Calculated properties

Within r2SCAN, K3Na2TeO6 (C2/m) is found to have a total spin moment per formula unit of 1.00 μB.
thorium rhodium germanide (ThRhGe3) (I4mm, #107) was studied in r2SCAN+rVV10, where its magnetic moment equals 0.00 μB per formula unit.